Computed values

With r2SCAN+U, we obtain for NiCO3 (Pna21, no. 33) an energy above the convex hull of 125 meV atom⁻¹ and a D_calc of 3.94 g cm⁻³. When NiCO3 (R-3c) is measured, the density is 4.39 g/cm³ (298 K).
Calculations on Sr4GeP4 (P42/nmc, no. 137) with r2SCAN+rVV10 yield an energy above the convex hull of 31 meV atom⁻¹, a cohesive energy E_c of 4.02 eV/atom and a D_calc of 3.73 g cm⁻³.
Calculations on NbSeCl3 (P2/c, no. 13) with r2SCAN+rVV10 yield an energy above the convex hull of 0.0 meV atom⁻¹, a cohesive energy E_c of 4.08 eV/atom and a D_calc of 3.73 g cm⁻³.
With r2SCAN+rVV10, we obtain for C2H3Cl3 (Pnma, no. 62) an energy above the convex hull of 167 meV atom⁻¹, a cohesive energy E_c of 3.60 eV/atom and a D_calc of 1.79 g cm⁻³.
Calculations on cinnabar HgTe with r2SCAN+rVV10 yield an energy above the convex hull of 9 meV atom⁻¹, a cohesive energy E_c of 1.78 eV/atom, a D_calc of 8.84 g cm⁻³ and a formation energy with SOC of -0.161 eV/atom. In experiments on HgTe (F-43m), the cohesive energy is 1.64 eV per atom and the formation enthalpy is -7.6 kcal/mol (298 K). In experiments on HgTe (cubic, F-43m), the density is 8.09 g/cm³.
Calculations on Cs3Cr2Br9 (P63/mmc, no. 194) with r2SCAN+U+rVV10 yield an energy above the convex hull of 0.0 meV atom⁻¹ and a D_calc of 4.49 g cm⁻³.
With r2SCAN+rVV10, we obtain for Cu2As4S3Cl2 (P21/m) an energy above the convex hull of 33 meV atom⁻¹, a cohesive energy E_c of 3.30 eV/atom and a D_calc of 4.05 g cm⁻³.
Calculations on Tl2TiBr6 (P21/c, no. 14) with r2SCAN+rVV10 yield an energy above the convex hull of 0.0 meV atom⁻¹, a cohesive energy E_c of 3.27 eV/atom, a D_calc of 5.78 g cm⁻³ and a formation energy with SOC of -1.171 eV/atom.
With r2SCAN+U, we obtain for Sr3Fe2IrO9 (P-3m1, no. 164) an energy above the convex hull of 0.0 meV atom⁻¹, a D_calc of 6.41 g cm⁻³ and a formation energy with SOC of -2.210 eV/atom.
Calculations on TlPuTiCl6 (C2/c, no. 15) with r2SCAN+U+rVV10 yield an energy above the convex hull of 62 meV atom⁻¹, a D_calc of 4.31 g cm⁻³ and a formation energy with SOC of -1.886 eV/atom.
With r2SCAN+rVV10, we obtain for adamantane (C10H16) (P-421c, no. 114) an energy above the convex hull of 47 meV atom⁻¹, a cohesive energy E_c of 4.55 eV/atom and a D_calc of 1.24 g cm⁻³.
With r2SCAN+rVV10, we obtain for K2DyTmTe4 (P2/m, no. 10) (remark: 4f levels left out) an energy above the convex hull of 0.0 meV atom⁻¹, a D_calc of 5.56 g cm⁻³ and a formation energy with SOC of -1.628 eV/atom.